First-principles data

Formula  Space group  Functional  Shear modulus [GPa]  Young's modulus [GPa]
Y5Sb3  P63/mcm, No. 193  DFT-PBEsol  42  106